{"formula": "trigonal MgI₂(0001)/tetragonal Bi₂O₂Se(101)", "xc": "r2SCAN+rVV10", "work of separation (WoS) [J m-2]": 0.239, "shortest interatomic distance across the interface [Å]": 3.47, "interface dipole potential step ΔV [eV]": -0.104}
{"formula": "Ba6 Br3 N2 Rh1", "sg": "C2/m", "xc": "r2SCAN+rVV10", "hole mass 7° off [101̄] [m₀]": 1.4, "mh* along [101] [m₀]": 3.4, "b-axis hole mass mh,b [m₀]": 6.3}
{"formula": "C₂N₂H₅Cl", "sg": "Cmc2₁", "case": "2D slab, 2 layers", "xc": "rVV10", "cleaving energy [J m-2]": 0.35}
{"formula": "Bi2 F8 Fe1", "sg": "C2/m", "case": "Biᵢ× center, 33-atom cell", "xc": "r2SCAN", "maximum atomic displacement in the host lattice [Å]": 2.020}